Simulation summary

crystal; space group; system; method; remark; result
rhombohedral La2Ni16Zn; R3m; -; r²SCAN; -; magnetic moment 0.4 μB per atom
rhombohedral Co2MnFe3(PO4)6; R3; -; r2SCAN+U shifted to the HSE06 gap; -; "refractive index at 589 nm (across c) 2.04; refractive index at 589 nm (along c) 1.82"
rhombohedral Ra2LaWO6; R-3m; -; r2SCAN+U shifted to the HSE06 gap; -; "calculated onset above band gap 0.34 eV; onset of direct absorption at 10 per μm 1.27 eV; direct absorption at 589 nm 1.2 per μm; efficiency of an ideal solar cell 0.5 μm thick by direct absorption 16.7 %"
MgIn2F4; C2/c; -; r²SCAN; without LO-TO splitting; highest zone-center phonon 444 cm⁻¹
AgCd2AlS4; I-42m; Si on Al's site; r2SCAN with HSE06 band edges; -; "transition level above valence band (+1/0) 2.43 eV; transition level below conduction band (+1/0) 0.04 eV"
tetragonal Sr2Ag3AuAl4; P-4m2; -; r²SCAN; -; "plasma frequency 5.25 eV; rms Fermi velocity 7.29 ×10⁵ m/s; resistivity times mean free path 13.6 ×10⁻¹⁶ Ω m²; lowest plasma frequency 4.21 eV; highest plasma frequency 5.70 eV; resistivity times mean free path along best axis 11.0 ×10⁻¹⁶ Ω m²"
ZnSO4; Pnma; interstitial Li, in the growth that favours it most; r2SCAN with HSE06 band edges; "further charges may be stable; By its imaginary polar vibration the perfect crystal would distort at 0 K, and these numbers are for the undistorted form"; formation energy with Fermi level in mid gap 0.48 eV
tetragonal Ba3La2V5O15; P4/mmm; double counting: fixed, bands: r2scan, kelvin: 600; r2SCAN+DMFT at 600 K with a fixed double counting, paramagnetic; -; "paramagnet's gap by DMFT 0.0 eV; paramagnet's largest lasting local moment along one axis by DMFT 0.92 μB; largest instantaneous local moment along one axis by DMFT 1.77 μB"
rhombohedral SnI3; R-3; -; GW (G0W0@r2SCAN); -; calculated band gap 3.6 eV
trigonal Ni2Pt7; P-31m; -; r²SCAN; -; bulk modulus 247 GPa
rhombohedral In2CoNiSb2; R3m; (10-10) in-plane biaxial strain of +1%, no out-of-plane cell relaxation; HSE; -; "density of states within about 0.2 eV of the Fermi level 0.232 states/eV per atom; energy relative to the unstrained cell 2.731 meV/atom; mean in-plane stress, positive in tension 2.146 GPa"
palladium(111)–La-terminated lanthanum oxyorthosilicate (010) interface; -; -; r2SCAN+rVV10; -; spacing 2.27 Å
TaCr2; Fd-3m; -; r2SCAN+rVV10; -; calculated band gap 0.0 eV
hexagonal YCu5(10-10)/tetragonal NbPd3(001) stack; -; -; r2SCAN+rVV10; -; "work of separation 3.57 J/m²; shortest distance across 2.36 Å; contact potential -0.36 eV"
orthorhombic La3Rh3Zn; Cmcm; -; r²SCAN; -; "plasma frequency 2.47 eV; rms Fermi velocity 2.92 ×10⁵ m/s; resistivity times mean free path 25.4 ×10⁻¹⁶ Ω m²; lowest plasma frequency 1.94 eV; highest plasma frequency 3.11 eV; resistivity times mean free path along best axis 17.1 ×10⁻¹⁶ Ω m²"
spinel CuAl5S8; -; -; r²SCAN; signs depend on the cell's orientation; Pockels coefficient (r41) -0.45 pm/V
K2CaCdBiSb; I212121; -; r²SCAN; -; formation energy -0.7 eV per atom
monoclinic C12H8FeMoN2O4; P21/m; -; r2SCAN+rVV10; -; density 2.30 g/cm³
trigonal KRuIO6; P312; -; r²SCAN; -; electron effective mass 20.00 electron masses
cubic Lu5Mg24; I-43m; -; r²SCAN; -; "plasma frequency 3.04 eV; rms Fermi velocity 3.55 ×10⁵ m/s; resistivity times mean free path 22.1 ×10⁻¹⁶ Ω m²"
Bi0.68Pb0.32O1.34 glass; -; -; r2SCAN+rVV10; "a learned potential made the glass; the cells have voids"; "harmonic heat capacity (100 K) 0.129 J/(g K); harmonic heat capacity (150 K) 0.165 J/(g K); harmonic heat capacity (200 K) 0.190 J/(g K); harmonic heat capacity (250 K) 0.207 J/(g K); harmonic heat capacity (300 K) 0.218 J/(g K); harmonic heat capacity (400 K) 0.232 J/(g K)"
ScTaRuIr; F-43m; 193Ir Mössbauer spectrum; r²SCAN; -; "isomer shift against Ir metal (Ir) 1.48 mm/s; quadrupole splitting (Ir) 0.00 mm/s"
tetragonal La2Ag2Sn; P4/mbm; -; r²SCAN; -; "permittivity at 633 nm (ε1) -2.1; permittivity at 633 nm (ε2) 18"
Rh3Pd; P4/mmm; -; r²SCAN; -; "mean Bader basin volume (Rh) 13.9 Å³; mean Bader basin volume (Pd) 14.4 Å³"